Calculated properties

interface of Al<sub>0.125</sub>Ga<sub>0.875</sub>As with aluminum arsenide (substrate: GaAs(001)) | HSE06 with spin–orbit coupling | valence band offset ΔE<sub>v</sub> (positive if lower in the second layer) 0.514 eV | calculated energy gap of the first layer 1.44 eV | calculated energy gap of the second layer 1.97 eV